Formula & Space group & Case & Functional & Remark & top zone-centre optical mode [cm^-1] & expt. \\
\hline
Ba1 Li1 P1 & P6$_3$/mmc & - & r²SCAN+rVV10 & without LO-TO splitting & 357 & - \\
wolframite-type MgWO$_4$ & P2/c & under biaxial strain of -0.8% in the (001) plane & DFT-PBEsol & without LO-TO splitting & 909 & unstrained MgWO4 (wolframite, P2/c): highest zone-centre phonon 916.8 cm⁻¹ (298 K, highest Raman-active mode, Ag; infrared modes not listed, Raman spectroscopy) \\
Mg2 Se1 Te3 Zn2 & R3m & -1% uniaxial deformation along [11$\bar{2}$0] & DFT-PBEsol & without LO-TO splitting & 290 & - \\
Fe3Al2Sn & P-3m1 & - & DFT-HSE06 & without LO-TO splitting & 294 & - \\
Co1 Si2 & I4/mcm & under an applied pressure of 1.5 GPa & DFT-HSE06 & without LO-TO splitting & 450 & - \\
SrHgSi & P63/mmc & +2.4% uniaxial strain along [0001] & DFT-PBEsol & doubtful: the k-mesh, or the interpolation on it, may be too coarse; without LO-TO splitting & 268 & - \\
SrZn2SnGe & I4mm & - & DFT-HSE06 & without LO-TO splitting & 209 & - \\
Cs3RbAu2P2 & Pm & - & DFT-r2SCAN & without LO-TO splitting & 295 & - \\